First-principles data

With DFT-r2SCAN, we obtain for CaAu2Si in Cmcm a conventional cell volume of 333.6 Å³, a number of atoms in the cell of 16 and a volume per atom of 20.85 Å³.
Calculations on antifluorite sodium selenide with PW91 yield a conventional cell volume (Z = 4) of 323.5 Å³ and a volume per atom of 26.96 Å³.
With DFT-PBEsol, we obtain for ordered Mg0.5Zn0.5Al2Te4 in F-43m a conventional cell volume (56 atoms) of 1557 Å³.
Calculations on InNbP2Br2 in P2/m with PBE+D3(BJ) yield a conventional cell volume of 146.0 Å³, a number of atoms in the cell of 6 and a volume per atom of 24.33 Å³.
With rSCAN, we obtain for L12 Pt3Cu in Pm-3m a conventional cell volume of 57.80 Å³ and a number of atoms in the cell of 4.
Calculations on MnFeSnSe3 in Pm with r2SCAN+rVV10 yield a conventional cell volume (Z = 8) of 1106 Å³.
With DFT-r2SCAN, we obtain for NaBeSb in P213 a conventional cell volume of 287.5 Å³ and a number of formula units Z of 4.
With PET-OMat-S (machine-learned potential), we obtain for VMnAs in P4/nmm a conventional cell volume of 85.06 Å³ and a number of atoms in the cell of 6.